DFT results

- NiAs-type MgTe (#194), under biaxial strain of +1.5% in the (0001) plane: r2SCAN meta-GGA lowest optical phonon at the zone centre (negative if imaginary) 91.19 cm⁻¹, mean electronic relative permittivity 7.604, long-wavelength refractive index (mean over directions) 2.757, birefringence (extraordinary less ordinary index) -0.004
- Nb₂TaW₃ (#35): PET-MAD-S 1.6 (machine-learned potential) lowest optical phonon at the zone centre (negative if imaginary) 50.00 cm⁻¹
- Sn3Ge2S10 (P-3m1), -2.4% biaxial strain in the (0001) plane, other dimensions held: r2SCAN+rVV10 lowest optical phonon at the zone centre (negative if imaginary) 16.86 cm⁻¹
- BeO₄Zn₃ (#121): r2SCAN meta-GGA lowest optical phonon at the zone centre (negative if imaginary) 144.8 cm⁻¹, mean electronic relative permittivity 3.891, long-wavelength refractive index (mean over directions) 1.973, birefringence (extraordinary less ordinary index) -0.001